Compound  Symmetry  System  Method  Computed VBM–CBM gap [eV]  experimental value
BaCrTeO6  C2  -  HSE  2.9  -
gold trichloride  P21/c, No. 14  -  evGW0@r²SCAN  4.1  -
Pb2ZrSnO6  Pmm2, No. 25  -  evGW@r²SCAN  3.7  -
CsAcF4  P4/mmm  -  r²SCAN  6.7  -
WTi3O8  Immm, No. 71  (010)-oriented surface, 9.8 Å film  HSE  0.0  -
CuInSnSe4  Imma  -  HSE  0.5  CuInSnSe4 (tetragonal): band gap 0.71 eV
witherite (barium carbonate)  -  -  r²SCAN0  7.4  -
Ga4BP5  R3m  (11-20) surface, 7.4 Å film  HSE  1.7  -
Rb2PaI4Br2  C2/m, No. 12  -  HSE  3.3  -
Ba3SrAu2O4Br2  Cm  -  rVV10  2.1  -
Fe5Co6Al  C2/m  -  GGA-PBEsol  0.0  -
Mg2VO4  I41/amd, No. 141  -  HSE  2.4  -
LaYAgSn  F-43m, No. 216  -  r²SCAN  0.0  -
Cu5Mn2(PO4)4(OH)2  P-1, No. 2  -  HSE  3.4  -
BaCa2V2O8  R-3m, No. 166  -  r²SCAN  3.9  -
ordered RbBr0.75Cl0.25  Pm-3m, No. 221  -  HSE  5.7  -